r2SCAN+U predicts that Sr₉YV₆O₂₆ (Pm) has a density of 4.18 g/cm³ and an energy above competing phases of 27 meV/atom.

r2SCAN+rVV10 predicts that Ag2ZrTeO6 (R-3) has a density of 7.23 g/cm³, an energy above competing phases of -7 meV/atom and a cohesive energy of 4.85 eV/atom.

r2SCAN+rVV10 gives 66.7SiO₂·20B₂O₃·13.3K₂O glass (remark: a learned potential made the glass) a density of 2.21 g/cm³.

r2SCAN+rVV10 predicts that Al₀.₇₈Si₀.₂₂O₁.₄₂₄N₀.₁₂₄ glass (remark: a learned potential made the glass) has a density of 3.011 g/cm³, a Young's modulus of 149.839 GPa, a mean coordination of the cations of 4.444, a mean bond length of 1.787 Å and a formation energy of -2.967 eV/atom.

r2SCAN+rVV10 gives Ge₂₀Sb₂₂Te₂₇Se₃₁ glass (remark: a learned potential made the glass) a density of 5.300 g/cm³, a Young's modulus of 22.203 GPa, a mean coordination of 2.710, a mean bond length of 2.663 Å and a formation energy of -0.081 eV/atom.

PBEsol gives MgZn₂SeTeS (Cm) a density of 4.493 g/cm³, a mean distance to the nearest neighbour of 2.438 Å, a lattice constant a of 21.28 Å, a lattice constant b of 4.092 Å, a lattice constant c of 7.075 Å and a β of the conventional cell of 109.1 °.

r2SCAN+rVV10 gives amorphous Hf oxynitride with 50% N (remark: a learned potential made the glass) a density of 10.1 g/cm³.

PBEsol gives ordered Hf₀.₅Zr₀.₅GeO₄ (I4̄) a density of 7.26 g/cm³ and an energy above competing phases of 0 meV/atom.